Simulation summary

We ran r²SCAN on Mg7Ge9O24 [P2, monoclinic] and found that its total magnetic moment per formula unit is 0.00 Bohr magnetons. When NH4GaSiO4 [Pna21, orthorhombic] is calculated with r²SCAN, the total spin moment per formula unit is 0.00 μB. We ran HSE06 on MgSn(CO3)2 [R-3, rhombohedral] and found that its total spin moment is 0.00 μB/formula unit. We ran r²SCAN on Ho4PbC3 [P63/mmc, hexagonal] (remark: 4f moments left out) and found that its magnetic moment is 0.00 μB/formula unit.